Calculated properties

MACE-MPA-0 (machine-learned potential) predicts that NbIn7 (space group Im-3m) has a volume of the unit cell of 389.9 Å³ and a number of formula units Z of 2.
AM05 gives ordered AlP0.25As0.75 (space group Pmm2) a volume of the unit cell (8 atoms) of 180.0 Å³ and a volume per atom of 22.50 Å³.
DFT-r2SCAN predicts that Hg (space group R-3m) has a volume of the unit cell (hexagonal axes, 3 atoms) of 80.97 Å³.
SevenNet-l3i5 (machine-learned potential) gives Pd5Hf (space group Cmmm) a volume of the unit cell (Z = 2) of 192.0 Å³ and a volume per atom of 16.00 Å³.
TM predicts that rock-salt gallium(II) telluride (space group Fm-3m) has a volume of the unit cell of 193.0 Å³ and a number of formula units Z of 4.
r2SCAN+rVV10 gives 2H-vanadium(IV) selenide (space group P63/mmc) a volume of the unit cell (Z = 2) of 123.7 Å³.
DFT (LDA) predicts that GaAl3As4 (space group Cm) (remark: doubtful) has a volume of the unit cell of 357.8 Å³ and a number of formula units Z of 2.
DFT-PBEsol gives Ga2In2N3As (space group P3m1) a volume of the unit cell of 128.0 Å³, a number of atoms in the cell of 8 and a volume per atom of 15.99 Å³.
SG4 predicts that Ga3PdPt2LaCa2 (space group Amm2) has a volume of the unit cell of 358.7 Å³ and a number of formula units Z of 2.
DFT-r2SCAN predicts that PdKH2 (space group P4/mmm) has a volume of the unit cell (4 atoms) of 56.48 Å³ and a volume per atom of 14.12 Å³.
r2SCAN0 gives Dy3SbO3 (space group C2/m) a volume of the unit cell (28 atoms) of 510.4 Å³.
DFT-PBE gives PtMgBa (space group Pnma) a volume of the unit cell of 324.4 Å³ and a number of atoms in the cell of 12.
N12 predicts that Ga6ScY (space group P4/mmm) has a volume of the unit cell (8 atoms) of 139.5 Å³.
DFT-PBE gives GdCs5S4 (space group P-4m2) a volume of the unit cell (20 atoms) of 921.2 Å³ and a volume per atom of 46.06 Å³.
DFT-r2SCAN gives Ga2IrRh4Cr (space group P4/mmm) a volume of the unit cell (8 atoms) of 109.4 Å³.
DFT-PBE predicts that PbNi5Tb2 (space group Cmcm) has a volume of the unit cell of 550.1 Å³ and a number of formula units Z of 4.
MACE-MPA-0 (machine-learned potential) gives Nd4PbSrO8 (space group Amm2) a volume of the unit cell (Z = 2) of 482.5 Å³.
DFT-HSE06 gives CoAuSn6 (space group R-3) a volume of the unit cell (hexagonal axes, 24 atoms) of 571.3 Å³.
DFT-r2SCAN predicts that Ni7PdSi8 (space group Cm) has a volume of the unit cell of 393.1 Å³, a number of atoms in the cell of 32 and a volume per atom of 12.29 Å³.
DFT-r2SCAN gives Ga6N3P2As (space group P3m1) a volume of the unit cell of 191.5 Å³ and a number of atoms in the cell of 12.
PET-OMAD-S (machine-learned potential) gives Al2TiN3 (space group Pmmn) a volume of the unit cell (Z = 2) of 104.1 Å³.
DFT-PBEsol predicts that Ti4RhPd (space group P4/mmm) has a volume of the unit cell of 91.18 Å³ and a number of formula units Z of 1.
PET-OMat-S (machine-learned potential) predicts that Li2ZnIn2Se4S (space group Cm) has a volume of the unit cell of 510.0 Å³ and a number of formula units Z of 2.
DFT-r2SCAN predicts that Fe2NiPd (space group P4/mmm) has a volume of the unit cell (Z = 1) of 49.84 Å³ and a volume per atom of 12.46 Å³.
EAM (force field) predicts that AlCuTi2 (space group Pmmm) (remark: doubtful: it relaxed to a cell whose proportions differ from the given one's by over 8%) has a volume of the unit cell of 64.22 Å³ and a number of atoms in the cell of 4.
MACE-MPA-0 (machine-learned potential) gives CoMnLi2As2 (space group P-4m2) a volume of the unit cell (6 atoms) of 90.21 Å³.
DFT-PBEsol predicts that cubic germanium monotelluride has a volume of the unit cell of 205.8 Å³ and a number of formula units Z of 4.
DFT-r2SCAN gives AuAsO3 (space group Pnna) a volume of the unit cell (Z = 4) of 400.0 Å³.
DFT-r2SCAN gives AuHoGe (space group P63mc) a volume of the unit cell (6 atoms) of 123.0 Å³ and a volume per atom of 20.50 Å³.
DFT-PBEsol gives ZnNi2Ge (space group P4/mmm) a volume of the unit cell (4 atoms) of 47.07 Å³ and a volume per atom of 11.77 Å³.
r2SCAN+rVV10 predicts that Tl3Cu2SnBr9 (space group P-3m1) has a volume of the unit cell (Z = 1) of 426.3 Å³ and a volume per atom of 28.42 Å³.
rev-vdW-DF2 gives WMoTe4 (space group Cm) a volume of the unit cell (12 atoms) of 307.0 Å³ and a volume per atom of 25.58 Å³.